Calculations on T′-La2CuO4 (I4/mmm) (+2% biaxial strain in the (001) plane, other dimensions held) with r²SCAN (remark: doubtful) yield a phonon-limited resistivity along the c axis at room temperature of 118900 uOhm cm.